At the r2SCAN level, MgFe2Pd9 (P4/mmm) shows a stiffness coefficient c11 of 214 GPa, a stiffness coefficient c12 of 143 GPa, a stiffness coefficient c13 of 146 GPa, a stiffness coefficient c33 of 215 GPa, a stiffness coefficient c44 of 85.7 GPa and a stiffness coefficient c66 of 85.4 GPa.
According to r2SCAN, NbMn2 (P63/mmc) has a stiffness coefficient c11 of 243 GPa, a stiffness coefficient c12 of 25.7 GPa, a stiffness coefficient c13 of 54.0 GPa, a stiffness coefficient c33 of 258 GPa and a stiffness coefficient c44 of 94.0 GPa.
At the r2SCAN level, Sr3In3Al (C2/m) shows a stiffness coefficient c11 of 59.8 GPa, a stiffness coefficient c12 of 26.6 GPa, a stiffness coefficient c13 of 15.6 GPa, a stiffness coefficient c22 of 41.4 GPa, a stiffness coefficient c23 of 32.4 GPa and a stiffness coefficient c33 of 58.2 GPa.
According to r2SCAN, Co5Ir (C2/m) has a stiffness coefficient c11 of 323 GPa, a stiffness coefficient c12 of 172 GPa, a stiffness coefficient c13 of 160 GPa, a stiffness coefficient c22 of 292 GPa, a stiffness coefficient c23 of 185 GPa and a stiffness coefficient c33 of 317 GPa.
At the r2SCAN level, ScAg3Zn2 (P63/mmc) shows a stiffness coefficient c11 of 154 GPa, a stiffness coefficient c12 of 92.6 GPa, a stiffness coefficient c13 of 61.4 GPa, a stiffness coefficient c33 of 120 GPa and a stiffness coefficient c44 of 24.8 GPa.
According to r2SCAN, CaS2O7 (P-1) has a stiffness coefficient c24 of -6.1 GPa, a stiffness coefficient c25 of 4.4 GPa, a stiffness coefficient c26 of -6.2 GPa, a stiffness coefficient c34 of -3.9 GPa, a stiffness coefficient c35 of -1.2 GPa and a stiffness coefficient c36 of -10.8 GPa.
At the r2SCAN+rVV10 level, Cs2LiLuSb2 (Ibam) shows a stiffness coefficient c11 of 41.4 GPa, a stiffness coefficient c12 of 14.1 GPa, a stiffness coefficient c13 of 4.6 GPa, a stiffness coefficient c22 of 31.4 GPa, a stiffness coefficient c23 of 13.1 GPa and a stiffness coefficient c33 of 48.1 GPa.
According to r2SCAN, MgNiAl3 (P21/m) has a stiffness coefficient c46 of -0.6 GPa.